Al3Cu3Ru4 (C2/m) by PET-OMAD-S (machine-learned potential) -> unit-cell volume (20 atoms) 255.6 Å³
Sc4P3S (Cmmm) by vdW-DF3-opt2 -> unit-cell volume 290.2 Å³, number of atoms in the cell 16, volume per atom 18.14 Å³
Zn2CdBeSe4 (R3m) by MACE-MPA-0 (machine-learned potential) -> unit cell volume (hexagonal axes, Z = 3) 565.7 Å³
Rb3Mg3CH3Br8 (Ama2) by r²SCAN+rVV10 -> unit-cell volume 1794 Å³, number of formula units Z 4